When Al2Ca8Si (space group Immm, no. 71) is calculated with r²SCAN, the worst-axis resistivity scaling figure of merit ρ_0 × λ is 90.4 ×10⁻¹⁶ Ω m² and the spin polarisation of the current is 17 %.
When LaMnFeGe2 (space group I-4m2) is calculated with r²SCAN, the worst-axis resistivity scaling figure of merit ρ_0 × λ is 124 ×10⁻¹⁶ Ω m².
When Sc4AgAu3 (space group R-3m) is calculated with r²SCAN, the worst-axis resistivity scaling figure of merit ρ_0 × λ is 12.7 ×10⁻¹⁶ Ω m².
We ran r²SCAN on Al4Au3Sr (space group P4/mmm, no. 123) and found that its worst-axis resistivity scaling figure of merit ρ_0 × λ is 21.9 ×10⁻¹⁶ Ω m².
We ran r²SCAN on Ga2Mn6N (space group P4/mmm, no. 123) and found that its worst-axis resistivity scaling figure of merit ρ_0 × λ is 15.1 ×10⁻¹⁶ Ω m² and its spin polarisation of the current is -4 %.
When Ta2Fe7 (space group Fmmm) is calculated with r²SCAN, the worst-axis resistivity scaling figure of merit ρ_0 × λ is 29.9 ×10⁻¹⁶ Ω m² and the spin polarisation of the current is 51 %.
When AgMg11Ca (space group C2/m, no. 12) is calculated with r²SCAN, the worst-axis resistivity scaling figure of merit ρ_0 × λ is 14.8 ×10⁻¹⁶ Ω m².
When SrCa2Pd2 (space group P4/mbm) is calculated with r²SCAN, the worst-axis resistivity scaling figure of merit ρ_0 × λ is 53.9 ×10⁻¹⁶ Ω m².
When Zn6PtRh (space group Fmmm, no. 69) is calculated with r²SCAN, the worst-axis resistivity scaling figure of merit ρ_0 × λ is 14.1 ×10⁻¹⁶ Ω m².
We ran r²SCAN on Al4Au2Y3 (space group C2/m, no. 12) and found that its worst-axis resistivity scaling figure of merit ρ_0 × λ is 38.7 ×10⁻¹⁶ Ω m².
We ran r²SCAN on Ag5OF5 (space group C2/m) and found that its worst-axis resistivity scaling figure of merit ρ_0 × λ is 199 ×10⁻¹⁶ Ω m².
We ran r²SCAN on LaNiCuSn2 (space group P4/nmm) and found that its worst-axis resistivity scaling figure of merit ρ_0 × λ is 22.6 ×10⁻¹⁶ Ω m².